Calculated properties

With HISS, we obtain for orthorhombic NbMoCo5Al (Amm2, no. 38) (remark: doubtful: the cell isn't fully relaxed) a unit-cell volume of 186.2 Å³, a number of atoms in the cell of 16 and a volume per atom of 11.64 Å³.
Calculations on hexagonal NdGaGe (P-6m2, no. 187) with MACE-MPA-0 (machine-learned potential) (remark: not the ground state) yield a unit-cell volume of 66.69 Å³, a number of atoms in the cell of 3 and a volume per atom of 22.23 Å³.
With HSE12s, we obtain for Ti3MoCuNi (I4/mmm) a unit-cell volume of 348.5 Å³ and a number of atoms in the cell of 24.
Calculations on tetragonal CoGe2 (I4/mcm, no. 140) with DFT-HSE06 yield a unit-cell volume of 161.1 Å³ and a number of atoms in the cell of 12.
Calculations on rhombohedral SiC (R3m, no. 160) with PET-OMat-S (machine-learned potential) yield a unit-cell volume (hexagonal axes, Z = 12) of 259.5 Å³.
With r2SCAN+D3(BJ)-ATM, we obtain for orthorhombic NaLi2AgI4 (Aem2, no. 39) a unit-cell volume (32 atoms) of 1127 Å³.
With DFT-HSE06, we obtain for triclinic LaBi11AuTa3O28 (P1, no. 1) a unit-cell volume (44 atoms) of 656.9 Å³.
With DFT-PBEsol, we obtain for trigonal Sn6SiC (P3m1, no. 156) a unit-cell volume of 222.7 Å³ and a number of atoms in the cell of 8.
Calculations on tetragonal BaGa3Al (I4mm, no. 107) with PET-OMAD-S (machine-learned potential) yield a unit-cell volume of 220.3 Å³ and a number of formula units Z of 2.
Calculations on monoclinic Na5InO4 (C2/m, no. 12) with DFT-PBEsol yield a unit-cell volume of 309.8 Å³, a number of formula units Z of 2 and a volume per atom of 15.49 Å³.
With DFT-PBEsol, we obtain for trigonal PbSiC2 (P3m1, no. 156) a unit-cell volume (Z = 1) of 55.77 Å³ and a volume per atom of 13.94 Å³.
Calculations on α-Dy2S3 with r2SCAN+rVV10 yield a unit-cell volume (Z = 4) of 423.6 Å³.
Calculations on orthorhombic CaGa2S4 (Cccm, no. 66) with DFT-PBEsol yield a unit-cell volume of 598.2 Å³ and a number of atoms in the cell of 28.
With PET-OMAD-S (machine-learned potential), we obtain for trigonal Ti8V2C3N3 (P3m1, no. 156) a unit-cell volume of 178.9 Å³, a number of formula units Z of 1 and a volume per atom of 11.18 Å³.
Calculations on tetragonal BaPbNb2O6 (P4mm, no. 99) with MACE-MPA-0 (machine-learned potential) yield a unit-cell volume of 141.8 Å³, a number of atoms in the cell of 10 and a volume per atom of 14.18 Å³.
With EAM (force field), we obtain for cubic TaFe2 (Fd-3m, no. 227) a unit-cell volume (Z = 8) of 312.7 Å³.
With DFT (LDA), we obtain for alpha-MoO3 a unit-cell volume (16 atoms) of 191.7 Å³.
Calculations on tetragonal SrNiPdSb2 (P4/nmm, no. 129) with DFT-r2SCAN yield a unit-cell volume (Z = 2) of 222.3 Å³ and a volume per atom of 22.23 Å³.
Calculations on trigonal Co2Pt (P-3m1, no. 164) with SOGGA11 yield a unit-cell volume of 39.06 Å³ and a number of atoms in the cell of 3.
Calculations on triclinic BaDyFe4O7 (P1, no. 1) with r2SCAN+U yield a unit-cell volume of 180.4 Å³ and a number of atoms in the cell of 13.
Calculations on orthorhombic Ba2Bi2OSe4 (P212121, no. 19) with r2SCAN+rVV10 yield a unit-cell volume (Z = 4) of 1061 Å³.
With DFT-r2SCAN, we obtain for Sr2(BH4)3F (Cmcm) a unit-cell volume of 776.9 Å³ and a number of formula units Z of 4.
With r2SCAN+rVV10, we obtain for CsSn2I5 (Cmmm) a unit-cell volume of 711.8 Å³ and a number of atoms in the cell of 16.
With PET-OMat-S (machine-learned potential), we obtain for monoclinic Rb2Cr2O7 (C2/c, no. 15) a unit-cell volume of 852.4 Å³ and a number of formula units Z of 4.